Computed values

r²SCAN predicts that Sc9Zr4Al11 (Cmmm) has a magnetisation of 0.017 T and a spin polarisation at Fermi level of -2 %.

the Boltzmann equation for a metal (r2SCAN, scaled by Ziman's formula, with PBEsol's spin-orbit correction) gives SrHf₂N₃ (P-3m1, No. 164) (spin-orbit: if heavy) a phonon-limited resistivity at 77 K by Ziman's formula in r2SCAN, with any correction for spin-orbit coupling of 2.62 μΩ cm.